Computed values

Crystal; Space group; Theory; Net moment [μB/atom]
Tl3Ce2NpSe6; C2/m; r2SCAN+rVV10; 0.50
Ga11Fe4Mn9; Cmmm, no. 65; DFT (r2SCAN); 0.15
Sr2Pd6As5; I4/mmm; DFT (r2SCAN); 0.00
alpha-magnesium orthogermanate; -; DFT (r2SCAN); 0.00
MgHg2ZnTe4; I-4; r2SCAN+rVV10; 0.00
Ru2B3; P63/mmc; DFT (r2SCAN); 0.00
In2TeS4; I4/m; HSE06+D3; 0.00
Rh4In3Sb3Te6; R3, no. 146; r2SCAN+rVV10; 0.00
ordered Ga0.5Al1.5O3; Cm, no. 8; HSEsol; 0.00
Sc13Os3Br16; Pnnm; r2SCAN+rVV10; 0.03
Hf4VN4; I4/m; DFT (r2SCAN); 0.14
Al2Zn3La3; Cmcm, no. 63; DFT (r2SCAN); 0.00
Pt2Mo-type Ni2Mo; -; DFT (r2SCAN); 0.00
SnZrO4; P2/c, no. 13; r2SCAN+rVV10; 0.00
SnCo2Cr; Fm-3m, no. 225; HLE17; 1.17
LiZr4Rh4Cu3Sn4; P-43m; r2SCAN+rVV10; 0.00